Simulation summary

With r2SCAN, quasi-harmonic to first order, we obtain for Mg₂Cu₃SbO₆ (R3̄c) a mean linear thermal expansion at 300 K by r2SCAN of 7.0 10⁻⁶/K, a mean linear thermal expansion from 300 to 1000 K by r2SCAN of 8.7 10⁻⁶/K, a mean Grüneisen parameter at 300 K by r2SCAN of 0.92 and a thermal pressure coefficient at 300 K by r2SCAN of 2.45 MPa/K.